Computed values

KHS2O7 in P21/c, No. 14 / r2SCAN / volume of the conventional unit cell (44 atoms) 602.8 Å³
BaSb2Te2S2 in P21/m, No. 11 / r2SCAN / volume of the conventional unit cell (Z = 2) 474.5 Å³